NbNi3Se5 (space group C2/m) was studied in r2SCAN+rVV10, where its magnetic moment per formula unit equals 0.02 μB.
Within r2SCAN+rVV10, Cu4ZrS4 (space group P-43m) is found to have a net magnetic moment of 0.00 μB per formula unit.
NaCo2F6 (space group P312) was studied in r2SCAN+U, where its total magnetic moment equals 1.00 μB/formula unit.
TlCuSiTe3 (space group P2221) was studied in r2SCAN+rVV10, where its magnetic moment per formula unit equals 0.00 μB.
Within r2SCAN+rVV10, Mg3PoSe2 (space group Cmc2_1) is found to have a magnetic moment per formula unit of 0.00 μB.
Within LDA, FeN (space group I4/mmm) is found to have a magnetic moment per formula unit of 0.00 μB.
Sr2RuNbO6 (space group C2/m) was studied in GGA-PBEsol (remark: another spin order may be lower), where its total magnetization per formula unit equals 0.99 Bohr magnetons.
Within r²SCAN, Ni11S24 (space group P2/m) (remark: the magnetic order is undecided) is found to have a total spin moment of 0.00 μB/formula unit.
Within r²SCAN, Cs3GaWO6 (space group P-1) is found to have a magnetic moment of 0.00 μB/formula unit.
Within r²SCAN, Cs3LiPb4 (space group Cmcm) is found to have a net magnetic moment of 0.00 μB/formula unit.
Within vdW-DF2, CuRuBr6 (space group C2/m) (remark: other calculations of this phase find no net moment) is found to have a magnetic moment per formula unit of 2.12 μB.
Within vdW-DF2, Ca2CoAlO6 (space group C2/m) (remark: another spin order may be lower) is found to have a net moment per formula unit of 1.99 μB.
Within HSE, perovskite CaZrS3 (space group Pnma) is found to have a magnetic moment of 0.00 μB/formula unit.
VO2(B) (space group C2/m) was studied in GGA-PBE, where its magnetic moment equals 1.00 μB/formula unit.
Within r²SCAN, NbMnB2 (space group Amm2) (remark: another spin order may be lower) is found to have a magnetic moment per formula unit of 2.26 μB.
Within r²SCAN, LiCa7 (space group Im-3m) is found to have a total magnetic moment per formula unit of 0.00 μB.
UIn3 (space group Pm-3m) was studied in r²SCAN, where its total spin moment equals 0.00 μB/formula unit.
Within r2SCAN+rVV10, Gd5IrTe4 (space group I4/m) is found to have a total magnetic moment per formula unit of 0.00 μB.
AgCaScTe3 (space group Cmcm) was studied in r2SCAN+rVV10, where its magnetic moment equals 0.00 μB per formula unit.
Lu3V8Ru3Ga (space group Pm-3m) was studied in GGA-PBE, where its total spin moment equals 0.00 μB/formula unit.
Within optPBE-vdW, Ba3RhO6 (space group C2/m) (remark: not the ground state) is found to have a net magnetic moment of 2.99 μB per formula unit.
TiBr2Cl (space group Ama2) was studied in HSE, where its net moment per formula unit equals 0.17 μB.
Ce2Ir3Al9 (space group Cmcm) was studied in r²SCAN, where its total magnetic moment equals 0.00 μB per formula unit.
Within GGA-PBE, NpPd2Al3 (space group P6/mmm) is found to have a total magnetic moment per formula unit of 0.00 μB.